| compound | symmetry | method | calculated band gap [eV] |
|---|---|---|---|
| MgIr₂Zn | C2/m | r²SCAN | 0.00 |
| Ga₆PAs₃Sb₂ | P-4m2 | HSE | 0.90 |